Computed values

[DFT (PBEsol)] BePbSnSe3 [P3m1]: lowest optical phonon at the zone centre (negative if imaginary) = 18.26 cm⁻¹
[DFT (r2SCAN)] AgCuAl2 [Fm-3m, No. 225]: lowest optical phonon at the zone centre (negative if imaginary) = 99.68 cm⁻¹
[DFT (PBEsol)] NiAs-type ScTe [P63/mmc], -1.2% uniaxial strain along [0001]: lowest optical phonon at the zone centre (negative if imaginary) = 121.4 cm⁻¹, resistivity from phonons at 300 K (in the basal plane) = 59.06 μΩ cm, resistivity from phonons at 300 K (along c) = 33.90 μΩ cm, electron-phonon coupling constant λ = 0.365, electrons' mean free path at 300 K = 4.204 nm
[DFT (PBEsol)] CaBe2P2 [P-3m1, No. 164]: lowest optical phonon at the zone centre (negative if imaginary) = 139.7 cm⁻¹, mean lattice thermal conductivity at 300 K = 24.17 W/(m K), lattice thermal conductivity across the c axis at 300 K = 27.89 W/(m K), lattice thermal conductivity along the c axis at 300 K = 16.73 W/(m K), mean lattice thermal conductivity at 300 K with a single isotope of each element = 24.87 W/(m K)
[PET-OMAD-S (machine-learned potential)] Ti2MoAl5 [P4/mmm]: lowest optical phonon at the zone centre (negative if imaginary) = 139.4 cm⁻¹
[DFT (PBE)] Ca2ZnN2 [I4/mmm, No. 139]: lowest optical phonon at the zone centre (negative if imaginary) = 156.4 cm⁻¹
[DFT (PBEsol)] cubic ReO3, -2.25% uniaxial strain along [110]: lowest optical phonon at the zone centre (negative if imaginary) = 360.0 cm⁻¹, electron-phonon coupling constant λ = 0.186, electrons' mean free path at 300 K = 28.22 nm
[DFT (PBEsol)] HfSe2, two-dimensional crystal, +0.8% uniaxial strain in its plane, at right angles to a shortest lattice vector: lowest optical phonon at the zone centre (negative if imaginary) = 97.17 cm⁻¹